{"compound": "monoclinic BrI3Ta", "space_group": "No. 12", "method": "HSE06", "calculated E_g^dir [eV]": 1.18, "calculated fundamental gap including spin–orbit effects [eV]": 0.97}
{"compound": "rhombohedral HoO(OH) (holmium oxide hydroxide)", "space_group": "No. 160", "method": "HSE06", "remark": "4f levels left out", "calculated E_g^dir [eV]": 6.61}